Sr3TiNb4O15 (Pc); r2SCAN shifted to the HSE06 gap; n (λ = 589 nm, E at 6° to c) 2.17; real part of the refractive index for E ∥ b at 589 nm 2.21; RI at 589 nm (almost normal to the bc plane) 2.25
AuIrS4 (P2/m); r2SCAN shifted to the HSE06 gap; refractive index n along [100] at λ = 589 nm 3.06; refractive index at 589 nm for light polarized along c 4.21; real part of the refractive index for E ∥ b at 589 nm 4.64
SnTe2S6 (C2/m); r2SCAN+rVV10 shifted to the HSE06 gap; refractive index at 589 nm in a direction 31° from the a axis 3.67; n (λ = 589 nm, E at 42° to c) 4.49; real part of the refractive index for E ∥ b at 589 nm 4.83
CsP4N7 (Pnma); r2SCAN shifted to the HSE06 gap; refractive index n along [100] at λ = 589 nm 2.01; real part of the refractive index for E ∥ b at 589 nm 2.04; refractive index at 589 nm for light polarized along c 2.00